First-principles data

Calculations on CoGaSn in I4/mmm with r²SCAN yield an energy above hull of 165 meV/atom, a cohesive energy of 3.57 eV/atom, a states at Fermi level of 0.34 per eV per atom, an unenhanced Sommerfeld coefficient of 2.40 mJ/(mol K²), a density of 8.54 g/cm³ and a formation energy with spin-orbit coupling of 0.041 eV/atom.

Calculations on VRhIrZn in F$\bar{4}$3m with r²SCAN yield an energy above hull of 78 meV/atom, a cohesive energy of 5.14 eV/atom, a states at Fermi level of 0.85 per eV per atom, an unenhanced Sommerfeld coefficient of 7.96 mJ/(mol K²), a density of 12.63 g/cm³ and a formation energy with spin-orbit coupling of -0.457 eV/atom.

With r²SCAN, we obtain for YSnF7 in P21/c a vibrational entropy (50 K) of 17.1 J/(mol K), a vibrational entropy (100 K) of 62.1 J/(mol K), a vibrational entropy (200 K) of 152.1 J/(mol K), a vibrational entropy (298 K) of 221.4 J/(mol K), a vibrational entropy (600 K) of 363.6 J/(mol K) and a vibrational entropy (1000 K) of 474.3 J/(mol K).

With r²SCAN, we obtain for MgVRh in P4/nmm an energy above hull of 2 meV/atom, a cohesive energy of 4.37 eV/atom, a states at Fermi level of 0.47 per eV per atom, an unenhanced Sommerfeld coefficient of 3.33 mJ/(mol K²) and a density of 6.40 g/cm³.

With r²SCAN, we obtain for ScPd$_{2}$Au$_{6}$ in C2/m an energy above hull of 5 meV/atom, a cohesive energy of 4.04 eV/atom, a states at Fermi level of 0.29 per eV per atom, an unenhanced Sommerfeld coefficient of 6.21 mJ/(mol K²), a density of 15.58 g/cm³ and a formation energy with spin-orbit coupling of -0.404 eV/atom.

Calculations on Y$_{8}$GeAs$_{3}$Te$_{3}$ in R$\bar{3}$m with r2SCAN+rVV10 yield an energy above hull of 69 meV/atom, a cohesive energy of 5.23 eV/atom, a states at Fermi level of 0.41 per eV per atom, an unenhanced Sommerfeld coefficient of 14.4 mJ/(mol K²), a density of 5.52 g/cm³ and a formation energy with spin-orbit coupling of -1.526 eV/atom.

With r²SCAN, we obtain for Mn$_{3}$Ni$_{9}$Ga$_{4}$ in Pm$\bar{3}$m an energy above hull of 23 meV/atom, a cohesive energy of 4.27 eV/atom, a states at Fermi level of 0.61 per eV per atom, an unenhanced Sommerfeld coefficient of 22.9 mJ/(mol K²) and a density of 8.56 g/cm³.

With r²SCAN, we obtain for ThNiAl in P$\bar{6}$2m an energy above hull of 0.0 meV/atom, a cohesive energy of 5.33 eV/atom, a states at Fermi level of 0.37 per eV per atom, an unenhanced Sommerfeld coefficient of 2.58 mJ/(mol K²), a density of 9.10 g/cm³ and a formation energy with spin-orbit coupling of -0.617 eV/atom.

With r2SCAN, harmonic, we obtain for MgB$_{2}$C$_{6}$ in P2$_{1}$/c a ratio of the lowest phonon gap's upper edge to its lower (1 if there is no gap) by r2SCAN of 1, a zero-point energy by r2SCAN of 145.1 meV per atom and a vibrational entropy at 298 K by r2SCAN of 71.1 J/(mol K).

With r²SCAN, we obtain for BaSrInSn in Amm2 an energy above hull of 33 meV/atom, a cohesive energy of 3.08 eV/atom, a states at Fermi level of 0.42 per eV per atom, an unenhanced Sommerfeld coefficient of 4.00 mJ/(mol K²), a density of 4.96 g/cm³ and a formation energy with spin-orbit coupling of -0.714 eV/atom.

With PBEsol+DMFT, we obtain for RuGa$_{2}$Al$_{6}$ in P$\bar{6}$2m an electronic heat capacity coefficient γ of 5.931 mJ/(mol K²).

Calculations on cubic perovskite LiBaF$_{3}$ with r2SCAN, harmonic, at constant volume yield a harmonic heat capacity at 298 K by r2SCAN of 109.0 J/(mol K).